Computed values

| Formula | Symmetry | System | Theory | Remark | Result |
|---|---|---|---|---|---|
| Mg4SeTe3 | I-42m | -0.8% biaxial strain in the (001) plane | GGA-PBEsol | - | softest optical mode frequency at q = 0 (negative if unstable) 53.19 cm^-1; average high-frequency dielectric constant 5.439; polarization-averaged long-wavelength refractive index 2.332; optical birefringence (extraordinary minus ordinary) 0.009 |
| WScCa₂O₆ | P2₁/c | - | r2SCAN+U | - | maximum phonon frequency 806 cm^-1; DOS-weighted average phonon frequency ω_av 336 cm^-1; Debye characteristic temperature from the first moment of the phonon spectrum 646 K; widest phononic band gap 110 cm^-1; ZPVE 62.6 meV per atom; isochoric specific heat capacity (298 K) 0.486 J g⁻¹ K⁻¹ |
| AuAgBaSe₂ | Cmme | n-type carriers | r2SCAN + spin-orbit coupling | The undoped crystal's own electrons and holes change the coefficient by 10 μV/K or more up to 10¹⁸ per cm³ at 900 K, and the second set's often at heavier doping and lower temperature too. Those values hang on the gap, and on giving electrons and holes the same relaxation time. r2SCAN usually makes a gap too narrow. HSE06 gives these bands a gap of 1.26 eV | maximum S²σ/τ at room temperature for abs(S) ≥ 100 μV/K 13 ×10¹⁰ W/(m K² s) |
| PtPdTiSc | F4̄3m | - | r²SCAN | - | Im ε_inter at ħω = 0.5 eV 103; Im ε_inter at ħω = 0.75 eV 37; Im ε_inter at ħω = 1 eV 24; Im ε_inter at ħω = 1.25 eV 20; Im ε_inter at ħω = 1.5 eV 16; Im ε_inter at ħω = 2 eV 6.7 |
| Ba3Fe2TiO9 | P-3m1 | - | r2SCAN+U | - | modulus of rigidity 74.1 GPa; modulus of elasticity in tension 189 GPa; Poisson's ratio 0.27; calculated density 6.07 g cm⁻³; bulk modulus 138 GPa; universal anisotropy index A^U 0.24 |
| In₂CuAgTe₂Se₂ | C2 | - | HSE06 + spin-orbit coupling | - | intrinsic conductivity per unit relaxation time (σ/τ) at T = 600 K 0.0048 ×10¹⁸ per Ω m s; intrinsic conductivity per unit relaxation time (σ/τ) at T = 900 K 0.075 ×10¹⁸ per Ω m s |
| Bi₅La₆Te(101̄) slab | C2/m | Bi5La6Te termination above Bi5La6Te | r2SCAN+rVV10 | - | workfunction 3.40 eV |
| CaLa3Co8P8 | P4/mmm | - | r²SCAN | - | volume per atom 15.5 Å3/atom |
| ordered AlSb₀.₂₅As₀.₇₅ | P4̄3m | - | r2SCAN+rVV10 | - | computed band-gap energy 1.06 eV |
| ZnCu₂SiTe₂Se₂ | C2 | - | r²SCAN | signs depend on the cell's orientation | r32 4.10 pm/V; r43 3.91 pm/V; r41 3.23 pm/V; r52 2.66 pm/V; r63 2.65 pm/V; r22 2.26 pm/V |
| Zn(NO3)2·2H2O | P21/c | electrons | r2SCAN + spin-orbit coupling | The electrons are so heavy that they may hop rather than move in bands, which the calculation assumes | S at carrier concentration 1e+18 cm⁻³ and T = 300 K -763 μV/K; S at carrier concentration 1e+19 cm⁻³ and T = 300 K -564 μV/K; S at carrier concentration 1e+20 cm⁻³ and T = 300 K -366 μV/K; S at carrier concentration 1e+21 cm⁻³ and T = 300 K -169 μV/K |
| LaZn4 on Si(001) | - | - | r²SCAN | - | energy per unit interface area 0.53 J m-2 |
| CrSr₃SbO₇ | I4mm | - | r2SCAN+U and HSE06 | - | frequency of the strongest IR mode 542 cm^-1; integrated IR intensity (strongest peak) 1551 km/mol; total intensity of the IR-active modes 9401 km/mol; highest LO frequency of the IR-active modes 813 cm^-1 |
| Pd₂Nb₇Li₃ | P4/mmm | - | r²SCAN | - | volume per atom 17.1 Å3/atom |
| AlAgAu₂ | P4/mmm | - | r²SCAN | - | DOS at the Fermi level 0.25 per eV per atom |
| IrMnPbO₆ | P3̄1c | - | r2SCAN+U | - | electron occupation of the 6s subshell per lead atom 1.8; Pb 6s-band center vs. VBM (occupied states) -5.97 eV; electron occupation of the 6p subshell per lead atom 0.8; Pb 6p-band center vs. VBM (occupied states) -4.45 eV; electron occupation of the 3d subshell per manganese atom 4.8; Mn 3d-band center vs. VBM (occupied states) -4.83 eV |
| In₂AgLa₃Se₈ | I4̄2d | - | r²SCAN | - | modulus of rigidity 18 GPa; modulus of elasticity in tension 47 GPa |
| NpTlK₂O₆ | Fm3̄m | - | r²SCAN | - | convex hull distance ΔE_hull 46 meV per atom; crystal binding energy relative to isolated atoms 4.58 eV atom⁻¹; calculated density 6.66 g cm⁻³; formation energy with SOC -2.085 eV atom⁻¹ |
| BaCa(O2)2 | P-1 | electrons | HSE06 + spin-orbit coupling | - | S at carrier concentration 1e+18 cm⁻³ and T = 300 K -472 μV/K; S at carrier concentration 1e+19 cm⁻³ and T = 300 K -278 μV/K; S at carrier concentration 1e+20 cm⁻³ and T = 300 K -109 μV/K; S at carrier concentration 1e+21 cm⁻³ and T = 300 K -35 μV/K |
| TlDyPo₂ | R3̄m | - | r2SCAN+rVV10 | - | in-plane electron effective mass m*_ab 0.36 mₑ; electron effective mass along [001] 3.4 mₑ |
| LiK₂PO₄ | C2/m | - | r²SCAN | - | volume per atom 13.7 Å3/atom |
| Au₃AgLa₂Si₄ | P4̄m2 | - | r²SCAN | - | electron occupation of the 5d subshell per gold atom 9.5; occupied Au 5d band centre relative to E_F -5.87 eV; electron occupation of the 3p subshell per silicon atom 3.0; occupied Si 3p band centre relative to E_F -3.55 eV |
| DyTbK₂S₄ | P2/m | - | r2SCAN+rVV10 shifted to the HSE06 gap | 4f levels left out | energy at which direct absorption first reaches 1 per micrometre 3.86 eV; computed blueshift of the absorption onset from the bandgap 0.66 eV; energy at which direct absorption first reaches 10 per micrometre 3.95 eV; α at 589 nm (direct transitions only) 0.00 per μm; theoretical maximum power conversion efficiency of a 0.5 μm thick solar cell from direct absorption 0.1 % |
| Tl2SnTeSe5 | Cmc21 | - | r2SCAN+rVV10 | - | distance between the nearest tin and selenium atoms 2.48 Å; distance between the nearest tellurium and selenium atoms 2.49 Å; distance between the nearest thallium and selenium atoms 3.11 Å |